Computed values

r2SCAN+rVV10 gives C2/c SrAl4O7(110) on P63/mmc MoSe2(0001) a work of separation of 0.389 J m-2, a closest atomic contact across the interface of 2.73 Å and an interface dipole potential step ΔV of 0.157 eV. r2SCAN+rVV10 gives Mo-terminated SrMoO3(001) covered by Cr(110) a work of separation of 2.66 J m-2, a Wad (capped at 2γ_metal) of 2.66 J m-2, a wetting angle of 99 deg and a film–substrate separation of 1.48 Å. r2SCAN+rVV10 predicts that Nb3Te(100) [Pm-3n]/InSbS3(001) [Pnma] (remark: this method failed a lab check: work of separation) has a work of separation of 2.53 J m-2. r2SCAN+rVV10 gives Pa(110) [I4/mmm]/LaBO3(011) [Pnma] (remark: this method failed a lab check: work of separation) a work of separation of 0.911 J m-2.